First-principles data

Within r2SCAN with spin–orbit coupling, electrons in Ti2Pt2InSb (No. 122) (remark: The undoped crystal's own electrons and holes change the coefficient by 10 μV/K or more up to 10¹⁸ per cm³ at 600 K and up to 10¹⁹ at 900 K, and the second set's often at heavier doping and lower temperature too. Those values, of which some even have their sign reversed, hang on the gap, and on giving electrons and holes the same relaxation time) is found to have a peak τ-scaled power factor σS²/τ at 300 K of 18 ×10¹⁰ W/(m K² s), a peak τ-scaled power factor σS²/τ at 600 K of 32 ×10¹⁰ W/(m K² s) and a peak τ-scaled power factor σS²/τ at 900 K of 37 ×10¹⁰ W/(m K² s).
Within r2SCAN+rVV10, Ta3SCl7 (No. 8) is found to have a calculated E_gap of 1.1 eV.
Within r2SCAN with spin–orbit coupling, Hf3Zr3MnSb2 (No. 189) is found to have a MAE per unit volume of 0.64 MJ/m³ and a MCA energy of 0.77 meV per magnetic atom.
Nb12Ge3As (No. 47) was studied in DFT-r2SCAN, where its real part of the relative permittivity at 633 nm equals 2.2 and its Im(ε) at 633 nm equals 27.
BeCdGe2P4 (No. 82) was studied in DFT-r2SCAN, where its square root of the c-axis mean-square displacement (MSD) of P at 298 K equals 0.081 Å and its rms displacement of P perpendicular to c at 298 K equals 0.082 Å.
Sr2Mn(CO3)F5 (No. 14) was studied in r2SCAN+U, where its magnetization M equals 0.3 μ_B/atom.
L12 Fe3Al(110) (No. 221) (FeAl-terminated, with 2 Fe beneath) was studied in DFT-r2SCAN, where its WF equals 4.0 eV.
CrSnSe2 (No. 11) was studied in r2SCAN+rVV10, where its electronic DOS at the Fermi energy equals 0.33 per eV per atom.
Within DFT-HSE06, a vanadium-on-zirconium substitution in a-O66.67Zr33.33 (average over sites) (remark: this method failed its lab check; a learned potential made the glass) is found to have a charge-state transition level (+1/0) referenced to the VBM of 1.82 eV, a charge-state transition level (+1/0) under the CBM of 3.39 eV, a charge-state transition level (0/−1) referenced to the VBM of 2.72 eV, a charge-state transition level (0/−1) under the CBM of 2.49 eV, a charge-state transition level (−1/−2) referenced to the VBM of 4.28 eV and a charge-state transition level (−1/−2) under the CBM of 0.93 eV.
Within DFT-r2SCAN, La3Co3Sn (No. 176) is found to have a N_5d(E_F) of La in states/(eV·La atom) of 0.63, a N_4f(E_F) of La in states/(eV·La atom) of 0.069, a N_3d(E_F) of Co in states/(eV·Co atom) of 0.62, a N_5s(E_F) of Sn in states/(eV·Sn atom) of 0.024 and a N_5p(E_F) of Sn in states/(eV·Sn atom) of 0.47.
Within r2SCAN+rVV10, La3GaSb (P21/m) is found to have a size of the Sb NMR quadrupolar coupling C_Q of 38.7 MHz and a highest NQR transition frequency for Sb of 10.3 MHz.
Within r2SCAN+rVV10, a WC(10-11)/rhombohedral MoS2(0001) stack is found to have a closest atomic contact across the interface of 2.42 Å and a dipole-induced potential shift at the interface of -0.63 eV.
Within DFT-r2SCAN, Y3Au2In (No. 123) is found to have a principal EFG component V_zz at the In site of -5.45 ×10²¹ V/m², an asymmetry parameter of the electric field gradient at In of 0.00, a size of the In NMR quadrupolar coupling C_Q of 102 MHz and a highest NQR transition frequency for In of 17.0 MHz.
Within DFT-r2SCAN, Ca2AsN3 (No. 64) is found to have a cell volume per atom of 14 Å³/atom.
Ba2TmRuO6 (Fm-3m) was studied in DFT-r2SCAN, where its stiffness matrix element C11 equals 313 GPa, its stiffness matrix element C12 equals 76.6 GPa and its stiffness matrix element C44 equals 77.4 GPa.
Sb4S2Se3Te (No. 6) was studied in rev-vdW-DF2, where its ρ equals 5.477 g/cm^3, its mean NN distance equals 2.797 Å, its a-axis length equals 6.943 Å, its lattice constant b equals 4.042 Å, its cell length c equals 9.893 Å and its lattice angle β of the conventional cell equals 90.86 degrees.
Within r2SCAN with HSE06 band edges, the Cl(O) defect in TeO2 (No. 43) is found to have a luminescence band width at 300 K for capture of a hole by the defect with charge 0 of 0.67 eV.
Within r2SCAN with spin–orbit coupling, Ag2HgSnTe2Se2 (No. 5) (remark: The undoped crystal's own electrons and holes change the coefficient by 10 μV/K or more up to 10¹⁹ per cm³ at 300 K, up to 10¹⁹ at 600 K and up to 10²⁰ at 900 K, and the second set's often at heavier doping and lower temperature too. Those values, of which some even have their sign reversed, hang on the gap, and on giving electrons and holes the same relaxation time. r2SCAN usually makes a gap too narrow. HSE06 gives these bands a gap of 0.32 eV) is found to have an intrinsic carrier concentration n_i at T = 300 K of 7.4e+17 cm⁻³, an intrinsic carrier concentration n_i at T = 600 K of 4.5e+18 cm⁻³ and an intrinsic carrier concentration n_i at T = 900 K of 1.5e+19 cm⁻³.
HfP2S6 (No. 84) was studied in DFT-r2SCAN, where its average electron effective mass equals 0.88 m0.
Within HSE06+D3(BJ), the neutral V(I) defect (4-fold site) in O2I (No. 14) (24-atom host supercell, O-rich regime) (remark: doubtful: it includes the strain energy of another functional's geometry) is found to have a defect formation enthalpy ΔH_f of 1.4 eV.
Within DFT-r2SCAN, ScO2 (No. 12) is found to have a wavenumber of the highest-lying longitudinal polar phonon of 672 cm-1.
Ba4Sb2F (No. 139) was studied in r2SCAN+rVV10, where its plasma frequency equals 2.18 eV, its √⟨v_F²⟩ equals 3.06 ×10⁵ m/s, its figure of merit ρ_0λ equals 36.6 ×10⁻¹⁶ Ω m², its ω_p,min equals 1.62 eV, its largest principal plasma frequency equals 2.41 eV and its best-axis ρλ equals 31.5 ×10⁻¹⁶ Ω m².
Within r2SCAN+rVV10, C17H11NdO11 (P-1) is found to have a stiffness matrix element C45 of -1.3 GPa, a stiffness matrix element C46 of 0.6 GPa and a stiffness matrix element C56 of -15.3 GPa.
Within DFT-r2SCAN, NaNpF5 (C2/c) is found to have an energy above the ground-state hull of 97 meV atom⁻¹, an E_coh per atom of 5.06 eV per atom, a ρ of 4.65 g/cm^3 and a spin-orbit-corrected formation energy per atom of -3.657 eV per atom.
Within DFT-r2SCAN, Zr3InN (No. 63) is found to have an electron-phonon coupling parameter λ_ep of 0.34, a share of the total EPC constant due to the three lowest-frequency phonon branches of 19 %, a superconducting critical temperature T_c of 0.00 K, a T_c (anisotropic) of 0.00 K, an electronic specific heat coefficient γ including electron-phonon enhancement of 7.3 mJ/(K² mol of formula units) and a spin-summed Fermi-level DOS of 0.46 per eV per atom.
N2SeS2O2 (C2/c) was studied in r2SCAN+D3(BJ), where its calculated E_gap equals 1.7 eV.
Pd on Na's site in Na2PdP2O7 (C2/c) (in the growth that favours it most) was studied in r2SCAN with HSE06 band edges, where its defect formation energy at the valence band maximum (q = +2) equals 0.55 eV, its defect formation energy at the valence band maximum (q = 0) equals 1.00 eV and its defect formation energy at the valence band maximum (q = -1) equals 4.48 eV.
Within r2SCAN+rVV10, BaSiSb2(102) (No. 122) is found to have a surface formation energy of 0.6 J/m².
SrPt2Zn2 (No. 139) was studied in DFT-r2SCAN, where its Im ε_inter at ħω = 3 eV equals 7.5 and its Im ε_inter at ħω = 5 eV equals 4.6.
Within DFT-r2SCAN, spinel CuRh2S4 (Fd-3m) is found to have an average on-site harmonic force constant for copper of 87 N/m, an average on-site harmonic force constant for rhodium of 206 N/m and an average on-site harmonic force constant for sulfur of 170 N/m.
Within r2SCAN with spin–orbit coupling, electrons in Na3BiO4 (No. 13) is found to have a thermopower at 600 K for a doping level of 1e+18 cm⁻³ of -475 μV K⁻¹, a thermopower at 600 K for a doping level of 1e+19 cm⁻³ of -281 μV K⁻¹ and a thermopower at 600 K for a doping level of 1e+20 cm⁻³ of -114 μV K⁻¹.
LaZnInGa2 (No. 44) was studied in DFT-PBEsol, where its electronic DOS in a window of about ±0.2 eV centered on the Fermi energy equals 0.264 states/eV per atom, its G_H equals 36.68 GPa, its Young's modulus (Voigt–Reuss–Hill average) equals 94.29 GPa, its unscreened plasma energy averaged over polarisation directions equals 3.476 eV, its mean ρ_0 × λ over crystal directions equals 30.20 10⁻¹⁶ Ω m² and its Poisson's ratio (Hill) equals 0.285.